Simulation summary

formula & space group & theory & remark & result \\
\hline
calcium yttrium vanadium oxide CaY2VO6 & P1 & r2SCAN+U & - & computed least direct gap 1.41 eV \\
Hg3ZrSe2F6 & P-3m1 & HSE06 hybrid DFT & - & computed least direct gap 4.85 eV; computed band gap with spin-orbit coupling 4.48 eV; computed least direct gap with spin-orbit coupling 4.88 eV \\
double perovskite Eu2HoTaO6 & - & HSE06 hybrid DFT & 4f levels left out & computed least direct gap 2.11 eV \\
FeIn2Te4 & Cm & HSE06 hybrid DFT & - & computed least direct gap 1.31 eV \\
potassium scandium rhodium oxide K3Sc2RhO6 & C2/m & r2SCAN meta-GGA & - & computed least direct gap 2.46 eV \\
NaFeAs2O7 & C2 & HSE06 hybrid DFT & - & computed least direct gap 4.23 eV \\
cesium lithium iron chloride CsLiFe2Cl8 & C2/m & r2SCAN+U+rVV10 & - & computed least direct gap 2.68 eV \\
InTiMoO6 & P42nm & HSE06 hybrid DFT & - & computed least direct gap 2.09 eV \\
Ag2HgO4 & I41/a & HSE06 hybrid DFT & - & computed least direct gap 1.90 eV; computed band gap with spin-orbit coupling 1.87 eV; computed least direct gap with spin-orbit coupling 1.87 eV \\
ZnInAlTe2Se2 & P1 & HSE06 hybrid DFT & - & computed least direct gap 2.11 eV; computed band gap with spin-orbit coupling 1.96 eV; computed least direct gap with spin-orbit coupling 1.96 eV \\
Cs2MnCl2F2 & I4/mmm & HSE06 hybrid DFT & - & computed least direct gap 5.89 eV \\
CsHgSbCl6 & P312 & HSE06 hybrid DFT & - & computed least direct gap 3.69 eV; computed band gap with spin-orbit coupling 3.47 eV; computed least direct gap with spin-orbit coupling 3.68 eV \\
C10H7CuN7O & P-1 & HSE06 hybrid DFT & - & computed least direct gap 3.80 eV \\
Ga2Mo3O12 (gallium molybdate) & Pbcn & HSE06 hybrid DFT & - & computed least direct gap 5.35 eV; computed band gap with spin-orbit coupling 5.28 eV \\
lithium magnesium ruthenium oxide Li2MgRuO4 & P2/m & r2SCAN meta-GGA & - & computed least direct gap 0.73 eV \\
CsH4F5 & I41/a & HSE06 hybrid DFT & - & computed least direct gap 9.66 eV; computed band gap with spin-orbit coupling 9.54 eV \\